{"compound": "Pb₃SSe₂", "space_group": "C2/c", "method": "r2SCAN+rVV10", "remark": "doubtful", "reciprocal of the direction-averaged inverse hole effective mass [m0]": 0.130}
{"compound": "ordered AlI₀.₅Br₀.₅", "space_group": "C2/m", "method": "r2SCAN-L", "reciprocal of the direction-averaged inverse hole effective mass [m0]": 0.304}
{"compound": "LiRuF₆", "space_group": "P312", "method": "MS2", "remark": "doubtful", "reciprocal of the direction-averaged inverse hole effective mass [m0]": 4.845}
{"compound": "Cs₂PdPt₂Se₄", "space_group": "Fmmm", "method": "PBEsol", "reciprocal of the direction-averaged inverse hole effective mass [m0]": 0.835, "Hill-averaged shear modulus G_H [GPa]": 8.32, "VRH-averaged elastic modulus E [GPa]": 21.99, "highest Γ-point phonon frequency of the simulation cell [cm-1]": 245.3, "formation energy referenced to the Fmmm phases of Cs₂Pt₃Se₄ and Cs₂Pd₃Se₄ [meV per atom]": -3.82, "Poisson's ratio ν_H in the Hill approximation": 0.322}
{"compound": "Cd3Sn3S4Se2", "space_group": "C2/m", "method": "r2SCAN", "reciprocal of the direction-averaged inverse hole effective mass [m0]": 0.416}
{"compound": "SrCa₂MoN₄", "space_group": "Pmn2₁", "method": "TASK", "remark": "doubtful", "reciprocal of the direction-averaged inverse hole effective mass [m0]": 1.788}
{"compound": "NaAgAu₂Se₂", "space_group": "C2/m", "method": "r2SCAN+D3(BJ)-ATM", "reciprocal of the direction-averaged inverse hole effective mass [m0]": 0.567}
{"compound": "CsCrTe₂", "space_group": "R3m", "method": "SCAN", "reciprocal of the direction-averaged inverse hole effective mass [m0]": 0.604, "maximum local spin moment [Bohr magnetons]": 3.067}
{"compound": "RbKCu2C4", "space_group": "P-4m2", "system": "1 + 1 superlattice", "method": "r2SCAN", "remark": "doubtful", "reciprocal of the direction-averaged inverse hole effective mass [m0]": 1.103}
{"compound": "Sr₂ZnO₃", "space_group": "P-3m1", "method": "LDA", "remark": "doubtful", "reciprocal of the direction-averaged inverse hole effective mass [m0]": 1.217}
{"compound": "CuYGeS4", "space_group": "I-4", "method": "PBEsol", "reciprocal of the direction-averaged inverse hole effective mass [m0]": 1.511, "Hill-averaged shear modulus G_H [GPa]": 21.82, "VRH-averaged elastic modulus E [GPa]": 54.62, "single-crystal elastic constant C11 [GPa]": 92.50, "single-crystal elastic constant C12 [GPa]": 32.31}
{"compound": "Na₂Li₂HfO₄", "space_group": "C2/m", "method": "TASK", "remark": "doubtful", "reciprocal of the direction-averaged inverse hole effective mass [m0]": 1.624}
{"compound": "SrLaCuSTe₂", "space_group": "Cmcm", "method": "PBEsol", "reciprocal of the direction-averaged inverse hole effective mass [m0]": 0.441}
{"compound": "Sr₃BeN₂O", "space_group": "P4/mmm", "method": "PBEsol", "reciprocal of the direction-averaged inverse hole effective mass [m0]": 0.683, "Hill-averaged shear modulus G_H [GPa]": 36.37, "VRH-averaged elastic modulus E [GPa]": 94.99, "single-crystal elastic constant C11 [GPa]": 150.7, "single-crystal elastic constant C12 [GPa]": 43.60}
{"compound": "K₂AlGaS₄", "space_group": "C2", "system": "on the lattice of Rb2AlGaS4", "method": "TASK", "remark": "doubtful", "reciprocal of the direction-averaged inverse hole effective mass [m0]": 2.282}
{"compound": "CaHg₂Zn₂S₅", "space_group": "R3m", "method": "mBJ", "reciprocal of the direction-averaged inverse hole effective mass [m0]": 0.660}
{"compound": "CsRbThBaS₄", "space_group": "P2/m", "method": "r2SCAN", "remark": "doubtful", "reciprocal of the direction-averaged inverse hole effective mass [m0]": 0.929}
{"compound": "Cs3TaS2Po2", "space_group": "Fmm2", "method": "mBEEF", "remark": "doubtful", "reciprocal of the direction-averaged inverse hole effective mass [m0]": 1.439}
{"compound": "ordered Zr₀.₅Ti₀.₅O₂", "space_group": "P-42₁m", "system": "+1% uniaxial strain along [001]", "method": "TASK", "reciprocal of the direction-averaged inverse hole effective mass [m0]": 2.503}
{"compound": "Zr₃Si₃N₈", "space_group": "R-3m", "method": "TASK", "reciprocal of the direction-averaged inverse hole effective mass [m0]": 0.572}
{"compound": "ordered Mg₀.₄Zn₀.₆S", "space_group": "I-4m2", "method": "r2SCAN", "reciprocal of the direction-averaged inverse hole effective mass [m0]": 0.551}
{"compound": "Pb₂Sn₂ZnTe₅", "space_group": "P3m1", "method": "LDA", "reciprocal of the direction-averaged inverse hole effective mass [m0]": 0.275}
{"compound": "PbCd₅Te₂S₄", "space_group": "P1", "method": "r2SCAN", "reciprocal of the direction-averaged inverse hole effective mass [m0]": 0.851, "Hill-averaged shear modulus G_H [GPa]": 10.01, "VRH-averaged elastic modulus E [GPa]": 27.75, "highest Γ-point phonon frequency of the simulation cell [cm-1]": 284.1, "formation energy referenced to the R3 phases of PbCd₅S₆ and PbCd₅Te₆ [meV per atom]": 3.865, "Poisson's ratio ν_H in the Hill approximation": 0.386}
{"compound": "1T-Sc₂CCl₂", "space_group": "P-3m1", "method": "LDA", "remark": "doubtful", "reciprocal of the direction-averaged inverse hole effective mass [m0]": 0.876}
{"compound": "CaAlNO", "space_group": "Pca2₁", "method": "r2SCAN", "reciprocal of the direction-averaged inverse hole effective mass [m0]": 1.632}
{"compound": "Sc2AsPS8", "space_group": "P1", "method": "r2SCAN+D3(BJ)-ATM", "reciprocal of the direction-averaged inverse hole effective mass [m0]": 1.479, "formation energy referenced to the P-1 phases of ScPS₄ and ScAsS₄ [meV per atom]": 2.303}
{"compound": "CO₂ (carbon dioxide)", "space_group": "Pbcn", "system": "at 6 GPa", "method": "r2SCAN+D3(BJ)-ATM", "remark": "doubtful", "reciprocal of the direction-averaged inverse hole effective mass [m0]": 2.063}
{"compound": "In₃AlGaP₂As₃", "space_group": "Pm", "system": "-0.8% uniaxial strain along [001]", "method": "r2SCAN", "reciprocal of the direction-averaged inverse hole effective mass [m0]": 0.154, "energy difference ΔE with respect to the unstrained lattice [meV per atom]": 0.550, "applied uniaxial stress (σ > 0 for tension) [GPa]": -0.907}
{"compound": "InSbS3", "space_group": "P3m1", "method": "r2SCAN+SOC", "reciprocal of the direction-averaged inverse hole effective mass [m0]": 0.730}
{"compound": "Si₂H₂Cl₄", "space_group": "P2₁/c", "method": "LDA", "reciprocal of the direction-averaged inverse hole effective mass [m0]": 1.832}
{"compound": "BaSrScFeO6", "space_group": "F-43m", "method": "HSE06", "remark": "not the ground state; doubtful", "reciprocal of the direction-averaged inverse hole effective mass [m0]": 1.197}
{"compound": "AlPS₂Se₂", "space_group": "C2", "method": "r2SCAN+D3(BJ)", "remark": "doubtful", "reciprocal of the direction-averaged inverse hole effective mass [m0]": 0.821}